Simulation summary

When orthorhombic niobium manganese zinc silicide Nb3Mn3ZnSi2 in #62 is calculated with r²SCAN, the unit-cell volume (36 atoms) is 535.0 Å³.
We ran r²SCAN on tetragonal MnCuFe2Pt2Ni6 in #107 and found that its unit-cell volume is 288.9 Å³, its number of formula units Z is 2 and its volume per atom is 12.04 Å³.
We ran GGA-PBEsol on In in I4/mmm and found that its unit-cell volume (2 atoms) is 51.63 Å³ and its volume per atom is 25.82 Å³.
When WOCl4 in I4 is calculated with HSEsol, the unit-cell volume is 311.0 Å³ and the number of formula units Z is 2.
We ran SevenNet-0 (machine-learned potential) on PtPd7Si4 in Pmm2 and found that its unit-cell volume is 175.7 Å³ and its number of formula units Z is 1.
We ran r²SCAN on orthorhombic hafnium zirconium zinc nitride HfZrZnN in #63 and found that its unit-cell volume (Z = 4) is 244.8 Å³.
We ran r²SCAN on orthorhombic Ni4GeSi3 in #31 and found that its unit-cell volume is 196.0 Å³, its number of formula units Z is 2 and its volume per atom is 12.25 Å³.
When HfPdAgSn in F-43m is calculated with PET-OMat-S (machine-learned potential), the unit-cell volume (16 atoms) is 301.5 Å³.
When tetragonal Ca-Pd-Al compound CaPd2Al2 in #139 is calculated with r²SCAN, the unit-cell volume (10 atoms) is 189.4 Å³.
We ran r²SCAN+rVV10 on trigonal Pt-Au compound Pt5Au4 in #164 and found that its unit-cell volume (9 atoms) is 144.5 Å³ and its volume per atom is 16.06 Å³.
We ran r²SCAN on cubic Sc-Hf-Ir-Pt compound ScHfIrPt in #216 and found that its unit-cell volume (16 atoms) is 280.6 Å³.
When monoclinic yttrium scandium oxide YScO4 in #8 is calculated with GGA-PBEsol, the unit-cell volume (12 atoms) is 138.6 Å³.